Calculated properties

GePb2SiC3Sn (#25)
functional: r²SCAN
unit cell volume (8 atoms): 146.2 Å³

ordered Cd0.625Hg0.375Se0.75Te0.25 (#160)
functional: MACE-MPA-0 (machine-learned potential)
unit cell volume (hexagonal axes): 1548 Å³
number of atoms in the cell: 48
volume per atom: 32.24 Å³